DFT results

Formula & Space group & Functional & Result \\
\hline
MoO$_{6}$W & P4/mmm & LDA & unit cell volume (8 atoms) 108.1 Å³ \\
AlYZr & P4/nmm & MACE-MPA-0 (machine-learned potential) & unit cell volume 148.5 Å³; number of atoms in the cell 6; volume per atom 24.74 Å³ \\
AlB$_{2}$N$_{4}$Y & P3m1 & PBEsol & unit cell volume (Z = 2) 152.2 Å³ \\
GdNbSiN4 & C2/c & r²SCAN+rVV10 & unit cell volume (56 atoms) 761.6 Å³ \\